DFT results

We ran r²SCAN+rVV10 on C7H6AgF3N2O2 [P-1] and found that its stiffness coefficient c24 is 1.0 GPa, its stiffness coefficient c25 is 1.8 GPa, its stiffness coefficient c26 is -0.5 GPa, its stiffness coefficient c34 is -4.9 GPa, its stiffness coefficient c35 is 0.4 GPa and its stiffness coefficient c36 is 1.0 GPa. When a H interstitial defect in YBi(PO₄)₂ [I4̄m2, No. 119] (under the most favorable growth conditions for the defect) is calculated with r²SCAN with HSE06 band edges, the defect formation enthalpy with the Fermi energy at midgap is 1.66 eV. When NaLi₃B₂F₁₀ [C2/m, No. 12] (+1% biaxial strain parallel to (001), zero out-of-plane strain) is calculated with PBEsol, the lowest q = 0 optical phonon frequency ν_opt (minus sign if imaginary) is -71.34 cm-1. When NaCu₂VSe₄ [P4̄2m, No. 111] is calculated with HSE06, the calculated lowest direct bandgap is 1.86 eV and the calculated fundamental gap including spin–orbit effects is 1.63 eV. We ran r²SCAN on ScMgPt4Si2 [Amm2] and found that its DOS at the Fermi level (SOC included) is 0.29 per eV per atom and its binding energy per atom relative to free atoms (SOC included) is 5.43 eV per atom. We ran r²SCAN+U on Mn2VO6 [P42/mnm] and found that its μ_Mn is 2.72 Bohr magnetons and its μ_V is 0.79 Bohr magnetons. When V₃GaCN [P3̄m1, No. 164] is calculated with r²SCAN, the principal EFG component Vzz at the N site is 0.13 ×10²¹ V/m², the asymmetry parameter of the electric field gradient at N is 0.74, the unsigned quadrupole coupling constant (QCC) of N is 0.065 MHz and the highest N NQR frequency is 0.061 MHz. When Ca₅Ga₂Bi [I4/mcm, No. 140] is calculated with r²SCAN, the volume per atom is 30.1 Å3/atom. When Nb₆FeSn [Pm3̄, No. 200] is calculated with r²SCAN, the dNN(Nb–Nb) is 2.50 angstrom, the NN Nb–Fe separation is 2.89 angstrom and the NN Nb–Sn separation is 2.94 angstrom. We ran r²SCAN on the DyNi₄Si (130) surface [Cmmm, No. 65] (spin-unpolarized) and found that its E_surf is 2.11 J/m2. When indium zinc aluminum oxide glass (In₀.₆₂Zn₀.₂₄Al₀.₁₄O₁.₃₈) is calculated with r²SCAN+rVV10 (remark: a learned potential made the glass), the density ρ is 6.231 g/cm³, the tensile modulus is 108.380 GPa, the ⟨CN_cation⟩ is 5.210, the avg. bond length is 2.086 angstrom and the formation energy is -1.939 eV per atom. We ran r²SCAN+SOC on holes in TiPdGe [Pnma] (remark: The undoped crystal's own electrons and holes change the coefficient by 10 μV/K or more up to 10²⁰ per cm³ at 300 K, up to 10²¹ at 600 K and up to 10²¹ at 900 K, and the second set's often at heavier doping and lower temperature too. Those values hang on the overlap, and on giving electrons and holes the same relaxation time. HSE06 gives these bands no gap) and found that its thermoelectric power at 300 K and a carrier density of 1e+18 cm⁻³ is 21 μV K⁻¹, its thermoelectric power at 300 K and a carrier density of 1e+19 cm⁻³ is 24 μV K⁻¹, its thermoelectric power at 300 K and a carrier density of 1e+20 cm⁻³ is 51 μV K⁻¹ and its thermoelectric power at 300 K and a carrier density of 1e+21 cm⁻³ is 70 μV K⁻¹. We ran r²SCAN+rVV10 on the WO₃(010)/TiAl(101) interface and found that its equilibrium interface separation deq is 0.82 angstrom. When B8 barium oxide (at 4 GPa) is calculated with LDA (remark: doubtful), the hole effective mass mh* harmonically averaged over directions is 1.042 m_e. We ran r²SCAN on Y₂Pt₄ZnSn₃ [P4̄m2, No. 115] and found that its principal EFG component Vzz at the Y site is 5.20 ×10²¹ V/m², its asymmetry parameter of the electric field gradient at Y is 0.24, its principal EFG component Vzz at the Zn site is -1.79 ×10²¹ V/m², its asymmetry parameter of the electric field gradient at Zn is 0.00, its unsigned quadrupole coupling constant (QCC) of Zn is 5.29 MHz and its highest Zn NQR frequency is 1.59 MHz. We ran r²SCAN+rVV10 on TiSn2Se6 [C2/m] and found that its electron effective mass along [010] is 0.62 m_e, its electron effective mass at 18° from [101] is 1.1 m_e and its electron effective mass at 23° from [101̄] is 7.2 m_e.